{"formula": "CrNbN₂", "sg": "P6̄m2", "xc": "DFT-PBE", "largest atomic moment [μB]": 1.36, "magnetisation [T]": 0.00, "size of the spin polarisation at Fermi level [%]": 0.0, "lead of parallel spins over the best other order [meV per magnetic atom]": -52}
{"formula": "HfMn₂Si₂", "sg": "Pbcm", "xc": "DFT (r2SCAN)", "largest atomic moment [μB]": 2.72, "magnetisation [T]": 0.00, "size of the spin polarisation at Fermi level [%]": 0.0, "lead of parallel spins over the best other order [meV per magnetic atom]": -23}
{"formula": "CoMoN2", "sg": "R3m", "xc": "DFT (r2SCAN)", "largest atomic moment [μB]": 2.00, "magnetisation [T]": 0.00, "lead of parallel spins over the best other order [meV per magnetic atom]": -74}
{"formula": "La₃Al₂Ge₂", "sg": "Immm", "xc": "DFT-PBE", "largest atomic moment [μB]": 0.15, "magnetisation [T]": 0.00, "size of the spin polarisation at Fermi level [%]": 0.0, "lead of parallel spins over the best other order [meV per magnetic atom]": -4}